Calculated properties

With DFT (r2SCAN), we obtain for Cr4AsP3 (Pmm2) a formation energy of -0.51 eV/atom.
Calculations on Sr4SnGeO8 (Cmmm) with DFT (r2SCAN) yield a formation energy of -2.69 eV/atom.